Calculated properties

Compound	Space group	System	Method	Remark	Mean electron effective mass [electron masses]
orthorhombic Mg3BeC8	Immm, orthorhombic	-	rVV10	-	0.43
tetragonal LaYF6	P42/m, tetragonal	-	r²SCAN	-	32.00
Rb2BaOsO4	I-4	-	r²SCAN	-	1.20
hexagonal Li3Ta7O19	P63/m, hexagonal	-	r²SCAN	-	0.82
monoclinic gallium orthoniobate (GaNbO4)	P2/c, monoclinic	-	TASK	-	1.13
YAlN2	C2/m	-	r²SCAN	-	0.37
monoclinic K2PuSbTe4	P2/m, monoclinic	-	r2SCAN+rVV10	-	8.90
triclinic C4H8N10O8	P-1, triclinic	P = 3 GPa	TASK	doubtful	4.50
triclinic K3H2At3	P-1, triclinic	-	r2SCAN+rVV10	-	0.44
monoclinic Bi2Te2O7	C2/m, monoclinic	-	r²SCAN	-	0.75
triclinic Cs2AlGaC4O12	P-1, triclinic	-	r²SCAN	-	1.35
orthorhombic AgMnPdO4	Imma, orthorhombic	-	r2SCAN+U	-	0.65
RbNpVO6	C2	-	r²SCAN	-	5.50
monoclinic Hf3TiN4Br4	Pm, monoclinic	-	DFT-LDA	-	1.22
tetragonal Ra2CmMoO6	I4/mmm, tetragonal	-	r2SCAN+U	-	0.88
AcAlH6	R-3m	-	r²SCAN	-	0.32